We ran r2SCAN meta-GGA on Ba₃CuSb₂O₉ [No. 12] and found that its magnetic moment per formula unit is 0.00 μB. We ran r2SCAN meta-GGA on CuAu-I-type MnNi (remark: doubtful: it relaxed to a cell whose proportions differ from the given one's by over 8%) and found that its net moment per formula unit is 0.00 μB. We ran r2SCAN meta-GGA on Au₂SbI [No. 12] and found that its net magnetic moment is 0.00 μB per formula unit. We ran r2SCAN meta-GGA on CrNiCo₄Al₂ [No. 166] (remark: another spin order may be lower) and found that its magnetic moment per formula unit is 6.06 μB. When B19 TiAu [No. 51] is calculated with r2SCAN+rVV10 (remark: other calculations of this phase find no net moment), the magnetic moment is 1.11 μB per formula unit. We ran r2SCAN+rVV10 on Zr₇N₈ [No. 225] and found that its total magnetic moment per formula unit is 0.00 μB. We ran DFT-LDA on Co₂CuIn [No. 123] (remark: another spin order may be lower) and found that its total magnetic moment is 2.70 μB per formula unit. When KTaN₂ [No. 122] is calculated with r2SCAN+rVV10, the net moment m per formula unit is 0.00 Bohr magnetons. We ran r2SCAN+rVV10 on Ce₂H₂ICl₃ [No. 156] and found that its net magnetic moment is 2.0 μB per formula unit. We ran r2SCAN meta-GGA on ScAgAl [No. 187] and found that its magnetic moment is 0.26 μB per formula unit. When Fe₅Rh₃O₁₂ [No. 1] is calculated with r2SCAN+U, the total spin moment is 15.0 μB/formula unit. When TlInV₂O₈ [No. 2] is calculated with r2SCAN meta-GGA, the net moment per formula unit is 0.00 μB. When Mn₅N₃ [No. 139] is calculated with r2SCAN meta-GGA, the total spin moment per formula unit is 0.00 μB. We ran optB88-vdW on FePS₃ (iron phosphorus trisulfide) [No. 12] and found that its net magnetic moment is 0.00 μB/formula unit. We ran DFT (PBEsol) on LiCa2Pd3 [R-3m] and found that its magnetic moment is 0.00 μB per formula unit. When Hf₂Mo₂C₃ [No. 166] is calculated with r2SCAN meta-GGA, the magnetic moment is 0.00 μB per formula unit. When 2H-LiNbS₂ is calculated with r2SCAN meta-GGA, the magnetic moment per formula unit is 0.00 μB. When MoCr3O8 [P2/m] is calculated with PBE+U (remark: another spin order may be lower), the magnetic moment is 7.45 μB per formula unit. When MgTeO₄ [No. 13] is calculated with r2SCAN+rVV10, the magnetic moment is 0.00 μB per formula unit. When Ba4PtI3 [P2/c] is calculated with r2SCAN+rVV10, the magnetic moment is 0.00 μB/formula unit. When CuSbAsO6 [C2/c] is calculated with r2SCAN meta-GGA, the net moment is 0.00 μB/formula unit. We ran r2SCAN meta-GGA on ReGaSi [P4/nmm] and found that its net moment m per formula unit is 0.00 Bohr magnetons. We ran r2SCAN meta-GGA on BaGd [Pm-3m] (remark: another spin order may be lower) and found that its magnetic moment is 7.93 μB/formula unit. When SrCrOF₄ [No. 43] is calculated with PBE+U (remark: another spin order may be lower), the magnetic moment is 2.00 μB per formula unit. We ran r2SCAN meta-GGA on FeCo₅Ni₆ [No. 71] (remark: another spin order may be lower) and found that its net moment per formula unit is 16.48 μB. When CoRu₂O₄ [No. 227] is calculated with r2SCAN+U (remark: the magnetic order is undecided), the net magnetic moment is 2.00 μB/formula unit. We ran r2SCAN meta-GGA on Na3Mg2US6 [C2/m] and found that its magnetic moment per formula unit is 0.00 μB. When LuGaWO6 [P312] is calculated with HSE06 hybrid DFT, the total magnetic moment is 0.00 μB per formula unit. We ran r2SCAN meta-GGA on La₂Ni₄ZnGe₃ [No. 99] (remark: the magnetic order is undecided) and found that its magnetic moment is 0.98 μB/formula unit. We ran DFT (PBEsol) on IrAg₃ [No. 25] and found that its total spin moment is 0.16 μB per formula unit. When NaLiSc₂Te₄ [No. 164] is calculated with r2SCAN+rVV10, the magnetic moment per formula unit is 0.00 μB. We ran r2SCAN meta-GGA on Sc₂Ni₂GeTe [No. 160] and found that its total magnetic moment is 0.00 μB per formula unit.